First-principles data

| compound | symmetry | system | theory | remark | result |
|---|---|---|---|---|---|
| rhombohedral AlLuLa₂O₆ | R3̄ | biaxially strained by -0.75% in the (0001) plane | DFT (PBE) | - | energy relative to the unstrained structure 1.597 meV per atom; direction-averaged in-plane stress σip (positive for tension) -2.434 GPa |
| wurtzite ZnO | P63mc | -1% uniaxial strain along [0001] | Tersoff (force field) | - | energy relative to the unstrained structure 0.543 meV per atom; applied uniaxial stress (σ > 0 for tension) -1.468 GPa |
| tetragonal Al₂GaPAs₂ | I4̄m2 | +3% equibiaxial strain in (001), other strain components zero | GFN1-xTB (tight binding) | - | energy relative to the unstrained structure 16.21 meV per atom; direction-averaged in-plane stress σip (positive for tension) 3.612 GPa |
| Ruddlesden-Popper SnBa₂O₄ | - | +0.8% uniaxial strain parallel to [001] | DFT (PBEsol) | - | energy relative to the unstrained structure 0.449 meV per atom; applied uniaxial stress (σ > 0 for tension) 1.251 GPa |
| alpha-Si₃N₄ | P31c | -2.4% uniaxial deformation along [112̄0], cell otherwise fixed | PET-OMat-S (machine-learned potential) | - | energy relative to the unstrained structure 7.777 meV per atom; applied uniaxial stress (σ > 0 for tension) -9.856 GPa |
| alpha-Li₂O | - | biaxially strained by -1.2% in the (111) plane | PBE+D3 | - | energy relative to the unstrained structure 1.589 meV per atom; direction-averaged in-plane stress σip (positive for tension) -2.531 GPa |
| CdTe | - | biaxially strained by +1.5% in the (111) plane | DFT-LDA | - | energy relative to the unstrained structure 3.354 meV per atom; direction-averaged in-plane stress σip (positive for tension) 1.157 GPa |
| HfO2 | P42/nmc | -3% biaxial strain in the (110) plane | revPBE | - | energy relative to the unstrained structure 26.98 meV per atom; direction-averaged in-plane stress σip (positive for tension) -13.25 GPa |
| HfZrTi4N6 | C2/m | +2.4% uniaxial strain along [001], other dimensions held | SevenNet-0 (machine-learned potential) | - | energy relative to the unstrained structure 7.369 meV per atom; applied uniaxial stress (σ > 0 for tension) 9.354 GPa |
| rhombohedral InNaSe₂ | R3̄m | biaxially strained by +1.2% in the (0001) plane | PBE+rVV10L | - | energy relative to the unstrained structure 2.007 meV per atom; direction-averaged in-plane stress σip (positive for tension) 1.110 GPa |
| hexagonal GaInO₃ | P6₃/mmc | +1.6% uniaxial strain parallel to [0001] | PBE+D3(BJ) | - | energy relative to the unstrained structure 1.800 meV per atom; applied uniaxial stress (σ > 0 for tension) 3.034 GPa |
| trigonal ordered ZnS₀.₅Se₀.₅ | P3m1 | biaxially strained by +0.8% in the (0001) plane | DFT (PBE) | - | energy relative to the unstrained structure 0.852 meV per atom; direction-averaged in-plane stress σip (positive for tension) 1.025 GPa |
| rhombohedral ordered In₀.₅Ga₀.₅N | R3̄m | -3% equibiaxial strain in (0001), other strain components zero | PBE+D3 | - | energy relative to the unstrained structure 32.78 meV per atom; direction-averaged in-plane stress σip (positive for tension) -16.58 GPa |
| B2 CoAl | Pm-3m | +2.25% biaxial strain in the (111) plane | EAM (force field) | - | energy relative to the unstrained structure 9.190 meV per atom; direction-averaged in-plane stress σip (positive for tension) 4.667 GPa |
| cubic Nb₃As | Pm3̄n | [001], [110] shear strain component = +3.38% | PET-OMat-S (machine-learned potential) | - | energy relative to the unstrained structure 3.152 meV per atom; tangential stress 1.754 GPa |
| tetragonal SnSi₅ | I4̄m2 | biaxially strained by -3% in the (001) plane | GFN1-xTB (tight binding) | - | energy relative to the unstrained structure 15.84 meV per atom; direction-averaged in-plane stress σip (positive for tension) -3.702 GPa |
| delafossite InAgO₂ | R3̄m | biaxially strained by +4.5% in the (0001) plane | DFT (PBE) | - | energy relative to the unstrained structure 30.28 meV per atom; direction-averaged in-plane stress σip (positive for tension) 6.867 GPa |
| orthorhombic Ni₂CoMn | Pmmm | -0.75% uniaxial strain parallel to [010] | PET-OMat-S (machine-learned potential) | - | energy relative to the unstrained structure 0.251 meV per atom; applied uniaxial stress (σ > 0 for tension) -0.891 GPa |
| rock-salt BaS | Fm-3m | +2.4% biaxial strain in the (001) plane | DFT (PBEsol) | doubtful | energy relative to the unstrained structure 11.40 meV per atom |
| zinc-blende CdS | F4̄3m | biaxially strained by -3.6% in the (001) plane | Stillinger-Weber (force field) | - | energy relative to the unstrained structure 25.83 meV per atom; direction-averaged in-plane stress σip (positive for tension) -4.850 GPa |
| cubic diamond (C) | - | biaxially strained by -2% in the (001) plane | AIREBO (force field) | - | energy relative to the unstrained structure 17.78 meV per atom; direction-averaged in-plane stress σip (positive for tension) -26.20 GPa |
| cassiterite (SnO₂) | - | biaxially strained by -1% in the (001) plane | MACE-MPA-0 (machine-learned potential) | - | energy relative to the unstrained structure 2.081 meV per atom; direction-averaged in-plane stress σip (positive for tension) -2.698 GPa |
| B1 PbSe | - | +3% uniaxial strain parallel to [001] | PET-OMat-S (machine-learned potential) | - | energy relative to the unstrained structure 7.645 meV per atom; applied uniaxial stress (σ > 0 for tension) 2.584 GPa |
| 2H-SiC | - | biaxially strained by +0.5% in the (101̄0) plane | DFT (PBE) | - | energy relative to the unstrained structure 0.598 meV per atom; direction-averaged in-plane stress σip (positive for tension) 2.652 GPa |
| rock-salt LiCl | Fm-3m | +3% biaxial strain in the (110) plane | PET-MAD-S 1.6 (machine-learned potential) | - | energy relative to the unstrained structure 6.762 meV per atom; direction-averaged in-plane stress σip (positive for tension) 2.079 GPa |
| tetragonal B₂NAs | P4̄m2 | -3% uniaxial strain parallel to [110] | DFT (PBE) | - | energy relative to the unstrained structure 9.059 meV per atom; applied uniaxial stress (σ > 0 for tension) -9.947 GPa |
| GaN | - | -2% uniaxial strain parallel to [0001] | PET-OMAD-S (machine-learned potential) | - | energy relative to the unstrained structure 4.793 meV per atom; applied uniaxial stress (σ > 0 for tension) -6.755 GPa |
| tetragonal BaO₂ | I4/mmm | [110], [001] shear strain component = +3% | DFT (PBEsol) | - | energy relative to the unstrained structure 1.324 meV per atom; tangential stress 0.875 GPa |
| tetragonal CaFCl | P4/nmm | biaxially strained by +0.75% in the (001) plane | DFT-LDA | - | energy relative to the unstrained structure 0.516 meV per atom; direction-averaged in-plane stress σip (positive for tension) 0.705 GPa |
| GeBiSbSe4 | R3m | +0.75% biaxial strain in the (0001) plane | PET-OMat-S (machine-learned potential) | doubtful: it relaxed to a cell whose proportions differ from the given one's by over 8% | energy relative to the unstrained structure 0.371 meV per atom; direction-averaged in-plane stress σip (positive for tension) 0.330 GPa |
| zinc-blende AlAs | F-43m | +4.5% uniaxial strain along [001] | SevenNet-0 (machine-learned potential) | - | energy relative to the unstrained structure 9.637 meV per atom; applied uniaxial stress (σ > 0 for tension) 2.958 GPa |
| rhombohedral Al₈C₄S₃O | R3m | +1.5% equibiaxial strain in (0001), other strain components zero | PET-OMat-S (machine-learned potential) | - | energy relative to the unstrained structure 6.284 meV per atom; direction-averaged in-plane stress σip (positive for tension) 4.295 GPa |